Simulation summary

Crystal, Symmetry, Method, Interband imaginary permittivity ε″ at 0.5 eV, Interband imaginary permittivity ε″ at 0.75 eV, Interband imaginary permittivity ε″ at 1 eV, Interband imaginary permittivity ε″ at 1.25 eV, Interband imaginary permittivity ε″ at 1.5 eV, Interband imaginary permittivity ε″ at 2 eV
orthorhombic BrHg2In, Cmcm, r2SCAN+rVV10, 7.9, 1.7, 0.47, 0.15, 1.3, 15